Computed values

compound, space group, case, theory, remark, result
InScO3, R-3, "V(O), at the chemical potential limit most favorable to the defect", r2SCAN with HSE06 band edges, further charges may be stable, defect formation energy with E_F halfway between the VBM and CBM 1.24 eV
Nb2B3, Cmcm, -, r2SCAN, -, elastic constant C11 493 GPa; elastic constant C12 170 GPa; elastic constant C13 167 GPa; elastic constant C22 571 GPa; elastic constant C23 130 GPa; elastic constant C33 594 GPa
marcasite-type RuSb2 (001), -, "terminated by a half layer of RuSb2, with RuSb2 beneath, from the bulk band edges", r2SCAN, -, surface electron affinity 4.31 eV
Ga2Zn2Cu5 (510), C2/m, "Ga-terminated, with Cu5Zn2 beneath", r2SCAN, -, Δz of surface Ga (positive away from the slab center) 0.11 angstrom